Simulation summary

[DFT (r2SCAN)] ZrMnGa (Imma): mean imaginary part of the interband dielectric function from 800 to 2500 nm = 34
[r2SCAN+rVV10 shifted to the HSE06 gap] BaMg2Sb2 (No. 164): calculated absorption onset energy minus bandgap = 0.79 eV, direct absorption onset at α = 10 μm⁻¹ = 2.23 eV, coefficient of direct absorption for 589 nm light = 0.00 per μm, limiting efficiency of a 0.5-micrometre-thick solar cell based on the direct absorption spectrum = 11.0 %
[DFT-PBEsol] Rb2MnF5 (P4/mmm) (remark: not the ground state): bulk modulus = 23 GPa
[DFT (r2SCAN)] Hf6InGa (No. 123): DOS at the Fermi level (SOC included) = 0.71 per eV per atom
[DFT-PBEsol] Mg2Pd3Zn (No. 123): lowest Γ-point phonon frequency excluding acoustic modes (imaginary reported as negative) = 84.06 1/cm
[r2SCAN+rVV10] Im-3m V(110) on P4/nmm Ba2OTe(001), fit 2: minimum distance across the interface d_min = 2.79 Å, interfacial dipole shift = 3.03 eV
[r2SCAN+rVV10] C22H30N4O2 (No. 2): ΔH_f = -0.13 eV per atom
[hybrid DFT (HSE06)] PZT 50/50 (No. 146): calculated minimum direct band gap = 3.91 eV, calculated band gap with SOC = 3.67 eV, calculated spin-orbit-corrected direct band-gap energy = 3.67 eV